Computed values

In2AsP (P-4m2) was studied in r2SCAN + SOC (remark: The undoped crystal's own electrons and holes change the coefficient by 10 μV/K or more up to 10¹⁸ per cm³ at 600 K and up to 10¹⁹ at 900 K, and the second set's often at heavier doping and lower temperature too. Those values hang on the gap, and on giving electrons and holes the same relaxation time. r2SCAN usually makes a gap too narrow. HSE06 gives these bands a gap of 0.81 eV), where its undoped electrical conductivity over relaxation time at 300 K equals 4.3e-05 ×10¹⁸ per Ω m s, its undoped electrical conductivity over relaxation time at 600 K equals 0.020 ×10¹⁸ per Ω m s and its undoped electrical conductivity over relaxation time at 900 K equals 0.20 ×10¹⁸ per Ω m s.
Within r2SCAN + SOC, TaIrSi (Pnma) (remark: The undoped crystal's own electrons and holes change the coefficient by 10 μV/K or more up to 10²¹ per cm³ at 300 K, up to 10²¹ at 600 K and up to 10²¹ at 900 K, and the second set's often at heavier doping and lower temperature too. Those values, of which some even have their sign reversed, hang on the overlap, and on giving electrons and holes the same relaxation time. HSE06 gives these bands no gap) is found to have an intrinsic σ/τ along the a axis at 300 K of 61 ×10¹⁸ per Ω m s, an intrinsic σ/τ along the a axis at 600 K of 59 ×10¹⁸ per Ω m s, an intrinsic σ/τ along the a axis at 900 K of 59 ×10¹⁸ per Ω m s, an intrinsic σ/τ along b at 300 K of 78 ×10¹⁸ per Ω m s, an intrinsic σ/τ along b at 600 K of 80 ×10¹⁸ per Ω m s and an intrinsic σ/τ along b at 900 K of 85 ×10¹⁸ per Ω m s.
Within r2SCAN + SOC, A15 Ta3Sb (remark: The undoped crystal's own electrons and holes change the coefficient by 10 μV/K or more up to 10²¹ per cm³ at 300 K, up to 10²¹ at 600 K and up to 10²¹ at 900 K, and the second set's often at heavier doping and lower temperature too. Those values hang on the overlap, and on giving electrons and holes the same relaxation time. HSE06 gives these bands no gap) is found to have an undoped electrical conductivity over relaxation time at 300 K of 65 ×10¹⁸ per Ω m s, an undoped electrical conductivity over relaxation time at 600 K of 73 ×10¹⁸ per Ω m s and an undoped electrical conductivity over relaxation time at 900 K of 84 ×10¹⁸ per Ω m s.
Within HSE06 + SOC, costibite (cobalt sulfoantimonide) is found to have an intrinsic σ/τ along c at 300 K of 1.7e-05 ×10¹⁸ per Ω m s, an intrinsic σ/τ along c at 600 K of 0.016 ×10¹⁸ per Ω m s and an intrinsic σ/τ along c at 900 K of 0.23 ×10¹⁸ per Ω m s.
Within HSE06 + SOC, SbAsTeSe2 (R3m) is found to have an intrinsic σ/τ along the a axis at 300 K of 0.0016 ×10¹⁸ per Ω m s, an intrinsic σ/τ along the a axis at 600 K of 0.13 ×10¹⁸ per Ω m s, an intrinsic σ/τ along the a axis at 900 K of 0.86 ×10¹⁸ per Ω m s, an intrinsic σ/τ along c at 300 K of 0.00083 ×10¹⁸ per Ω m s, an intrinsic σ/τ along c at 600 K of 0.055 ×10¹⁸ per Ω m s and an intrinsic σ/τ along c at 900 K of 0.34 ×10¹⁸ per Ω m s.
Within r2SCAN + SOC, Hg2GeSiP4 (I-4) (remark: The undoped crystal's own electrons and holes change the coefficient by 10 μV/K or more up to 10¹⁸ per cm³ at 900 K, and the second set's often at heavier doping and lower temperature too. Those values hang on the gap, and on giving electrons and holes the same relaxation time. r2SCAN usually makes a gap too narrow. HSE06 gives these bands a gap of 1.43 eV) is found to have an intrinsic σ/τ along the a axis at 600 K of 0.00022 ×10¹⁸ per Ω m s, an intrinsic σ/τ along the a axis at 900 K of 0.013 ×10¹⁸ per Ω m s, an intrinsic σ/τ along c at 600 K of 0.00024 ×10¹⁸ per Ω m s and an intrinsic σ/τ along c at 900 K of 0.013 ×10¹⁸ per Ω m s.
Within r2SCAN + SOC, CaCuAsO4 (Imma) is found to have an intrinsic σ/τ along the a axis at 900 K of 0.00013 ×10¹⁸ per Ω m s, an intrinsic σ/τ along b at 900 K of 5.1e-05 ×10¹⁸ per Ω m s and an intrinsic σ/τ along c at 900 K of 0.00010 ×10¹⁸ per Ω m s.
Within HSE06 + SOC, In3AsTeSe2 (Cm) is found to have an undoped electrical conductivity over relaxation time along the best-conducting direction at 600 K of 0.00014 ×10¹⁸ per Ω m s, an undoped electrical conductivity over relaxation time along the best-conducting direction at 900 K of 0.0088 ×10¹⁸ per Ω m s, an intrinsic conductivity per relaxation time σ/τ at 600 K along the second most conductive axis of 8.8e-05 ×10¹⁸ per Ω m s, an intrinsic conductivity per relaxation time σ/τ at 900 K along the second most conductive axis of 0.0058 ×10¹⁸ per Ω m s, an undoped electrical conductivity over relaxation time along the third principal axis at 600 K of 6.6e-05 ×10¹⁸ per Ω m s and an undoped electrical conductivity over relaxation time along the third principal axis at 900 K of 0.0044 ×10¹⁸ per Ω m s.
BaNiC2 (Amm2) was studied in r2SCAN + SOC (remark: The undoped crystal's own electrons and holes change the coefficient by 10 μV/K or more up to 10¹⁸ per cm³ at 300 K, up to 10²⁰ at 600 K and up to 10²⁰ at 900 K, and the second set's often at heavier doping and lower temperature too. Those values, of which some even have their sign reversed, hang on the gap, and on giving electrons and holes the same relaxation time. r2SCAN usually makes a gap too narrow. HSE06 gives these bands a gap of 0.77 eV), where its intrinsic σ/τ along c at 300 K equals 0.0060 ×10¹⁸ per Ω m s, its intrinsic σ/τ along c at 600 K equals 0.51 ×10¹⁸ per Ω m s and its intrinsic σ/τ along c at 900 K equals 2.9 ×10¹⁸ per Ω m s.
Within HSE06, PrRhGe3 (I4mm) is found to have an undoped electrical conductivity over relaxation time at 300 K of 390 ×10¹⁸ per Ω m s, an undoped electrical conductivity over relaxation time at 600 K of 390 ×10¹⁸ per Ω m s and an undoped electrical conductivity over relaxation time at 900 K of 390 ×10¹⁸ per Ω m s.
lanthanum disulphide (LaS2) (Pnma) was studied in HSE06 + SOC, where its intrinsic σ/τ along the a axis at 900 K equals 0.0037 ×10¹⁸ per Ω m s, its intrinsic σ/τ along b at 900 K equals 0.0012 ×10¹⁸ per Ω m s and its intrinsic σ/τ along c at 900 K equals 0.0030 ×10¹⁸ per Ω m s.
Within r2SCAN + SOC, Na2PdH2 (I4/mmm) (remark: The undoped crystal's own electrons and holes change the coefficient by 10 μV/K or more up to 10²⁰ per cm³ at 300 K, up to 10²¹ at 600 K and up to 10²¹ at 900 K, and the second set's often at heavier doping and lower temperature too. Those values, of which some even have their sign reversed, hang on the overlap, and on giving electrons and holes the same relaxation time. r2SCAN can close a real gap. HSE06 gives these bands no gap) is found to have an intrinsic σ/τ along the a axis at 300 K of 90 ×10¹⁸ per Ω m s, an intrinsic σ/τ along the a axis at 600 K of 92 ×10¹⁸ per Ω m s, an intrinsic σ/τ along the a axis at 900 K of 97 ×10¹⁸ per Ω m s, an intrinsic σ/τ along c at 300 K of 6.3 ×10¹⁸ per Ω m s, an intrinsic σ/τ along c at 600 K of 6.2 ×10¹⁸ per Ω m s and an intrinsic σ/τ along c at 900 K of 6.3 ×10¹⁸ per Ω m s.
Within r2SCAN + SOC, WC-type tantalum mononitride (remark: The undoped crystal's own electrons and holes change the coefficient by 10 μV/K or more up to 10¹⁹ per cm³ at 300 K, up to 10²⁰ at 600 K and up to 10²⁰ at 900 K, and the second set's often at heavier doping and lower temperature too. Those values hang on the overlap, and on giving electrons and holes the same relaxation time. r2SCAN can close a real gap. HSE06 gives these bands no gap) is found to have an undoped electrical conductivity over relaxation time at 300 K of 6.3 ×10¹⁸ per Ω m s, an undoped electrical conductivity over relaxation time at 600 K of 9.9 ×10¹⁸ per Ω m s and an undoped electrical conductivity over relaxation time at 900 K of 14 ×10¹⁸ per Ω m s.
diindium pentatelluride (In2Te5) (I4/m) was studied in HSE06 + SOC, where its undoped electrical conductivity over relaxation time at 900 K equals 0.0027 ×10¹⁸ per Ω m s.
Within HSE06 + SOC, Ag2CdSnSeS3 (Cm) is found to have an undoped electrical conductivity over relaxation time along the best-conducting direction at 600 K of 7.9e-05 ×10¹⁸ per Ω m s, an undoped electrical conductivity over relaxation time along the best-conducting direction at 900 K of 0.0061 ×10¹⁸ per Ω m s, an intrinsic conductivity per relaxation time σ/τ at 600 K along the second most conductive axis of 6.4e-05 ×10¹⁸ per Ω m s, an intrinsic conductivity per relaxation time σ/τ at 900 K along the second most conductive axis of 0.0053 ×10¹⁸ per Ω m s, an undoped electrical conductivity over relaxation time along the third principal axis at 600 K of 6.3e-05 ×10¹⁸ per Ω m s and an undoped electrical conductivity over relaxation time along the third principal axis at 900 K of 0.0051 ×10¹⁸ per Ω m s.
Within HSE06 + SOC, Zn2Sn2Sb3P (C2) is found to have an undoped electrical conductivity over relaxation time along the best-conducting direction at 300 K of 3.5e-05 ×10¹⁸ per Ω m s, an undoped electrical conductivity over relaxation time along the best-conducting direction at 600 K of 0.022 ×10¹⁸ per Ω m s, an undoped electrical conductivity over relaxation time along the best-conducting direction at 900 K of 0.25 ×10¹⁸ per Ω m s, an intrinsic conductivity per relaxation time σ/τ at 300 K along the second most conductive axis of 2.2e-05 ×10¹⁸ per Ω m s, an intrinsic conductivity per relaxation time σ/τ at 600 K along the second most conductive axis of 0.015 ×10¹⁸ per Ω m s and an intrinsic conductivity per relaxation time σ/τ at 900 K along the second most conductive axis of 0.18 ×10¹⁸ per Ω m s.
Within r2SCAN + SOC, Ce(AsO4)F (Pnma) is found to have an undoped electrical conductivity over relaxation time at 900 K of 0.00020 ×10¹⁸ per Ω m s.
Within HSE06 + SOC, GeSe (R-3m) is found to have an intrinsic σ/τ along the a axis at 300 K of 0.051 ×10¹⁸ per Ω m s, an intrinsic σ/τ along the a axis at 600 K of 1.1 ×10¹⁸ per Ω m s, an intrinsic σ/τ along the a axis at 900 K of 3.9 ×10¹⁸ per Ω m s, an intrinsic σ/τ along c at 300 K of 0.045 ×10¹⁸ per Ω m s, an intrinsic σ/τ along c at 600 K of 0.82 ×10¹⁸ per Ω m s and an intrinsic σ/τ along c at 900 K of 2.5 ×10¹⁸ per Ω m s.
Within r2SCAN + SOC, Ba3Te2Se (Immm) is found to have an intrinsic σ/τ along the a axis at 900 K of 0.00015 ×10¹⁸ per Ω m s, an intrinsic σ/τ along b at 900 K of 0.00016 ×10¹⁸ per Ω m s and an intrinsic σ/τ along c at 900 K of 0.00012 ×10¹⁸ per Ω m s.
Within HSE06 + SOC, Ti3B4 (Immm) is found to have an intrinsic σ/τ along the a axis at 300 K of 710 ×10¹⁸ per Ω m s, an intrinsic σ/τ along the a axis at 600 K of 700 ×10¹⁸ per Ω m s, an intrinsic σ/τ along the a axis at 900 K of 700 ×10¹⁸ per Ω m s, an intrinsic σ/τ along b at 300 K of 290 ×10¹⁸ per Ω m s, an intrinsic σ/τ along b at 600 K of 300 ×10¹⁸ per Ω m s and an intrinsic σ/τ along b at 900 K of 300 ×10¹⁸ per Ω m s.
Hg2Cd2ZnTe5 (I-4m2) was studied in HSE06 + SOC, where its undoped electrical conductivity over relaxation time at 300 K equals 7.1e-06 ×10¹⁸ per Ω m s, its undoped electrical conductivity over relaxation time at 600 K equals 0.0074 ×10¹⁸ per Ω m s and its undoped electrical conductivity over relaxation time at 900 K equals 0.094 ×10¹⁸ per Ω m s.
Within r2SCAN + SOC, zinc tungsten oxide (ZnWO4) (P21/c) (remark: The undoped crystal's own electrons and holes change the coefficient by 10 μV/K or more up to 10¹⁸ per cm³ at 900 K, and the second set's often at heavier doping and lower temperature too. Those values hang on the gap, and on giving electrons and holes the same relaxation time. r2SCAN usually makes a gap too narrow. HSE06 gives these bands a gap of 2.03 eV) is found to have an undoped electrical conductivity over relaxation time at 600 K of 0.00014 ×10¹⁸ per Ω m s and an undoped electrical conductivity over relaxation time at 900 K of 0.0091 ×10¹⁸ per Ω m s.
Within r2SCAN + SOC, RuMo2Se4 (P-1) (remark: The undoped crystal's own electrons and holes change the coefficient by 10 μV/K or more up to 10¹⁸ per cm³ at 600 K and up to 10¹⁹ at 900 K, and the second set's often at heavier doping and lower temperature too. Those values, of which some even have their sign reversed, hang on the gap, and on giving electrons and holes the same relaxation time. r2SCAN usually makes a gap too narrow. HSE06 gives these bands a gap of 0.85 eV) is found to have an undoped electrical conductivity over relaxation time along the third principal axis at 300 K of 2.5e-05 ×10¹⁸ per Ω m s, an undoped electrical conductivity over relaxation time along the third principal axis at 600 K of 0.014 ×10¹⁸ per Ω m s and an undoped electrical conductivity over relaxation time along the third principal axis at 900 K of 0.16 ×10¹⁸ per Ω m s.
Within HSE06 + SOC, BaSrMgP2 (Cmc21) is found to have an intrinsic σ/τ along the a axis at 900 K of 0.00015 ×10¹⁸ per Ω m s, an intrinsic σ/τ along b at 900 K of 4.6e-05 ×10¹⁸ per Ω m s and an intrinsic σ/τ along c at 900 K of 5.4e-05 ×10¹⁸ per Ω m s.